Calculated properties

Compound & Space group & System & Method & Remark & Result \\
\hline
Ba$_2$Cu$_2$Te & R$\bar{3}$m, #166 & - & DFT-PBEsol & - & bulk modulus 37 GPa \\
tolbachite (CuCl$_2$) & - & two-dimensional crystal, 2 ML & r²SCAN+D3(BJ) & - & valence band maximum below the vacuum level 7.09 eV \\
orthorhombic Ba$_3$P$_4$(010)/cubic Ge(110) interface & - & - & r²SCAN+rVV10 & - & work of separation 1.12 J/m²; minimum distance across the interface d$_{min}$ 2.39 angstrom; potential step due to the interface dipole -1.79 eV \\
Co$_3$Te$_8$ & R$\bar{3}$, #148 & - & hybrid DFT (HSE06) & - & maximum magnitude of the atomic-sphere moment μ(Co) 1.02 μB; maximum magnitude of the atomic-sphere moment μ(Te) 0.14 μB \\
RuIr$_2$Co & - & (100) slab, t$_{film}$ ≈ 8 Å, surface ∥ parent {110}_tet, Pt replacing the outermost Ru & DFT-PBEsol & doubtful & electron work function 5.40 eV \\
Y$_2$Ir$_4$GaSn$_3$ & P$\bar{4}$m2, #115 & - & DFT (r2SCAN) & - & absorption cross section per particle volume (C$_{abs}$/V) for a small sphere immersed in water, 400 to 700 nm 18 μm²/μm³; absorption cross section per particle volume (C$_{abs}$/V) for a small sphere immersed in water, 700 to 1350 nm 6.2 μm²/μm³ \\
CdPbO3 & R-3 & - & DFT (LDA) & - & ΔE$_f$ -1.34 eV/atom \\
Sr$_{11}$Ru$_{10}$O$_{33}$ & P$\bar{1}$, #2 & - & DFT (r2SCAN) & - & C24 -11.5 GPa; C25 -3.9 GPa; C26 -2.2 GPa; C34 5.7 GPa; C35 13.4 GPa; C36 4.4 GPa \\